DFT results

According to r²SCAN, Y3ScSe4 in Cmmm has an energy above hull of 20 meV/atom, a cohesive energy of 5.26 eV/atom, a states at Fermi level of 0.52 per eV per atom, an unenhanced Sommerfeld coefficient of 9.84 mJ/(mol K²) and a density of 5.65 g/cm³.
At the PET-MAD, harmonic, on a structure that the potential relaxed and DFT didn't level, orthorhombic CaGaSb₂ in Pbam shows a ratio of the lowest phonon gap's upper edge to its lower (1 if there is no gap) by a learned potential of 1, a zero-point energy by a learned potential of 23.2 meV per atom and a vibrational entropy at 298 K by a learned potential of 163.6 J/(mol K).